First-principles data

Calculations on Fe6Pt5Ni in Immm with r²SCAN yield a net magnetisation of 21.46 μB per formula unit.

With r2SCAN+rVV10, we obtain for Ni2Sb2Se5 in P3m1 a total spin moment of 0.00 μB/formula unit.

With GGA-PBEsol, we obtain for TiFeAs in P-62m (remark: other calculations of this phase find no net moment) a magnetic moment of 1.23 μB/formula unit.

With r²SCAN, we obtain for Na2LaTcO6 in P21 a total spin moment per formula unit of 0.00 μB.